MoHfGe (Pnma) | r²SCAN | interband contribution to ε2 at 3 eV 19 | interband contribution to ε2 at 5 eV 11
BaMg2Zn (Cmcm) | r²SCAN | interband contribution to ε2 at 0.5 eV 78 | interband contribution to ε2 at 0.75 eV 38 | interband contribution to ε2 at 1 eV 30 | interband contribution to ε2 at 1.25 eV 22 | interband contribution to ε2 at 1.5 eV 20 | interband contribution to ε2 at 2 eV 18
Zn₄Pd₄Ca₃ (Immm) | r²SCAN | interband contribution to ε2 at 0.5 eV 86 | interband contribution to ε2 at 0.75 eV 44 | interband contribution to ε2 at 1 eV 35 | interband contribution to ε2 at 1.25 eV 25 | interband contribution to ε2 at 1.5 eV 18 | interband contribution to ε2 at 2 eV 12
La2Rh4Ga3 (Cmce) | r²SCAN | interband contribution to ε2 at 0.5 eV 56 | interband contribution to ε2 at 0.75 eV 39 | interband contribution to ε2 at 1 eV 41 | interband contribution to ε2 at 1.25 eV 31 | interband contribution to ε2 at 1.5 eV 26 | interband contribution to ε2 at 2 eV 21
Ga₂RhSc₃ (P4/mmm) | r²SCAN | interband contribution to ε2 at 0.5 eV 16 | interband contribution to ε2 at 0.75 eV 19 | interband contribution to ε2 at 1 eV 30 | interband contribution to ε2 at 1.25 eV 39 | interband contribution to ε2 at 1.5 eV 31 | interband contribution to ε2 at 2 eV 23
Ca2PtZn3Ge4 (P-4m2) | r²SCAN | interband contribution to ε2 at 0.5 eV 59 | interband contribution to ε2 at 0.75 eV 33 | interband contribution to ε2 at 1 eV 32 | interband contribution to ε2 at 1.25 eV 26 | interband contribution to ε2 at 1.5 eV 14 | interband contribution to ε2 at 2 eV 14
Mg5RhPd6 (Immm) | r²SCAN | interband contribution to ε2 at 3 eV 9.0 | interband contribution to ε2 at 5 eV 4.9
Ni₄ScB (P6/mmm) | r²SCAN | interband contribution to ε2 at 3 eV 10 | interband contribution to ε2 at 5 eV 6.9
Ga₂MnSrGe (P4/mmm) | r²SCAN | interband contribution to ε2 at 3 eV 17 | interband contribution to ε2 at 5 eV 6.1
Y3Mg3PdZn2 (P-62m) | r²SCAN | interband contribution to ε2 at 3 eV 7.7 | interband contribution to ε2 at 5 eV 7.0
ordered TiGe₀.₅Si₁.₅ (Pmmn) | r²SCAN | interband contribution to ε2 at 0.5 eV 38 | interband contribution to ε2 at 0.75 eV 25 | interband contribution to ε2 at 1 eV 24 | interband contribution to ε2 at 1.25 eV 25 | interband contribution to ε2 at 1.5 eV 25 | interband contribution to ε2 at 2 eV 24
CrMo₅V₄ (P4/mmm) | r²SCAN | interband contribution to ε2 at 3 eV 25 | interband contribution to ε2 at 5 eV 15
Ba4SrIn5Sn (P-6m2) | r²SCAN | interband contribution to ε2 at 3 eV 13 | interband contribution to ε2 at 5 eV 4.2
SnPd₂Y₅ (I4/mcm) | r²SCAN | interband contribution to ε2 at 0.5 eV 65 | interband contribution to ε2 at 0.75 eV 47 | interband contribution to ε2 at 1 eV 35 | interband contribution to ε2 at 1.25 eV 25 | interband contribution to ε2 at 1.5 eV 19 | interband contribution to ε2 at 2 eV 15
La3Pd4Ga2 (C2/m) | r²SCAN | interband contribution to ε2 at 0.5 eV 89 | interband contribution to ε2 at 0.75 eV 55 | interband contribution to ε2 at 1 eV 37 | interband contribution to ε2 at 1.25 eV 25 | interband contribution to ε2 at 1.5 eV 18 | interband contribution to ε2 at 2 eV 12
GaAg₃ (Pmmn) | r²SCAN | interband contribution to ε2 at 0.5 eV 55 | interband contribution to ε2 at 0.75 eV 49 | interband contribution to ε2 at 1 eV 30 | interband contribution to ε2 at 1.25 eV 18 | interband contribution to ε2 at 1.5 eV 11 | interband contribution to ε2 at 2 eV 7.6
Rh₆Ti₅Mg (Immm) | r²SCAN | interband contribution to ε2 at 0.5 eV 67 | interband contribution to ε2 at 0.75 eV 33 | interband contribution to ε2 at 1 eV 24 | interband contribution to ε2 at 1.25 eV 19 | interband contribution to ε2 at 1.5 eV 18 | interband contribution to ε2 at 2 eV 15
AgRhSr (Imma) | r²SCAN | interband contribution to ε2 at 3 eV 10 | interband contribution to ε2 at 5 eV 4.3
Zn₂CaSi₂ (I4/mmm) | r²SCAN | interband contribution to ε2 at 0.5 eV 8.8 | interband contribution to ε2 at 0.75 eV 6.0 | interband contribution to ε2 at 1 eV 6.9 | interband contribution to ε2 at 1.25 eV 9.8 | interband contribution to ε2 at 1.5 eV 13 | interband contribution to ε2 at 2 eV 24
Ga₅Zn₂Ti₅ (C2/m) | r²SCAN | interband contribution to ε2 at 0.5 eV 64 | interband contribution to ε2 at 0.75 eV 38 | interband contribution to ε2 at 1 eV 32 | interband contribution to ε2 at 1.25 eV 29 | interband contribution to ε2 at 1.5 eV 26 | interband contribution to ε2 at 2 eV 20
Ga₂Rh₅As (Pbam) | r²SCAN | interband contribution to ε2 at 3 eV 12 | interband contribution to ε2 at 5 eV 8.6
Ca4RhSn8 (Pmm2) | r²SCAN | interband contribution to ε2 at 3 eV 9.5 | interband contribution to ε2 at 5 eV 5.4
Mn₆Ta₅Ti (Cmmm) | r²SCAN | interband contribution to ε2 at 0.5 eV 5.2 | interband contribution to ε2 at 0.75 eV 9.3 | interband contribution to ε2 at 1 eV 10 | interband contribution to ε2 at 1.25 eV 12 | interband contribution to ε2 at 1.5 eV 21 | interband contribution to ε2 at 2 eV 34
Bi₂CaTeO₈ (Cmmm) | r²SCAN | interband contribution to ε2 at 3 eV 2.8 | interband contribution to ε2 at 5 eV 3.4
NbLaB₄ (P6/mmm) | r²SCAN | interband contribution to ε2 at 3 eV 14 | interband contribution to ε2 at 5 eV 10
NiZn6 (Cmcm) | r²SCAN | interband contribution to ε2 at 3 eV 21 | interband contribution to ε2 at 5 eV 4.3
RhV₂Ti (F-43m) | r²SCAN | interband contribution to ε2 at 0.5 eV 90 | interband contribution to ε2 at 0.75 eV 54 | interband contribution to ε2 at 1 eV 46 | interband contribution to ε2 at 1.25 eV 39 | interband contribution to ε2 at 1.5 eV 39 | interband contribution to ε2 at 2 eV 32
Bi₂AgBa₃O₉ (P-3m1) | r²SCAN | interband contribution to ε2 at 3 eV 3.8 | interband contribution to ε2 at 5 eV 1.0
PtBiTe (Pmn2₁) | r2SCAN+rVV10 | interband contribution to ε2 at 3 eV 15 | interband contribution to ε2 at 5 eV 8.3
ScTeS (Cmcm) | r2SCAN+rVV10 | interband contribution to ε2 at 0.5 eV 4.5 | interband contribution to ε2 at 0.75 eV 1.7 | interband contribution to ε2 at 1 eV 1.9 | interband contribution to ε2 at 1.25 eV 2.8 | interband contribution to ε2 at 1.5 eV 3.8 | interband contribution to ε2 at 2 eV 7.1
LaSbAs₂ (Cm) | r2SCAN+rVV10 | interband contribution to ε2 at 3 eV 17 | interband contribution to ε2 at 5 eV 11
CuMgSi (C2/m) | r²SCAN | interband contribution to ε2 at 0.5 eV 20 | interband contribution to ε2 at 0.75 eV 19 | interband contribution to ε2 at 1 eV 22 | interband contribution to ε2 at 1.25 eV 22 | interband contribution to ε2 at 1.5 eV 23 | interband contribution to ε2 at 2 eV 20